Simulation summary

| compound | space group | functional | result |
|---|---|---|---|
| MgGa2S4 | R-3m | r2SCAN+rVV10 | electrons per atom (filled shells, Ga 4s) 1.0; band centre from the valence band top (filled shells, Ga 4s) -7.99 eV; electrons per atom (filled shells, Ga 4p) 1.6; electrons per atom (filled shells, S 3p) 4.8; band centre from the valence band top (filled shells, S 3p) -2.73 eV |
| Ru3Sc2Sn | #164 | r²SCAN | electrons per atom (filled shells, Sc 3d) 1.8; band centre from the Fermi level (filled shells, Sc 3d) -1.92 eV; electrons per atom (filled shells, Ru 4d) 7.6; band centre from the Fermi level (filled shells, Ru 4d) -1.72 eV; electrons per atom (filled shells, Sn 5s) 1.2; band centre from the Fermi level (filled shells, Sn 5s) -8.30 eV |